According to MACE-MPA-0 (machine-learned potential), ThFe2CSi [Cmcm, No. 63] has a volume of the conventional unit cell of 282.3 Å³ and a number of atoms in the cell of 20.

According to HSE06, the Y-Al compound YAl2 [Fd-3m, No. 227] has a unit cell volume (24 atoms) of 485.5 Å³ and a volume per atom of 20.23 Å³.

According to PBE, the lead silicide PbSi2 [Cm, No. 8] has a volume of the conventional unit cell of 635.3 Å³ and a number of formula units Z of 8.

At the r2SCAN+D3(BJ) level, InSbS3 [Cmc21, No. 36] shows a unit cell volume (20 atoms) of 474.1 Å³.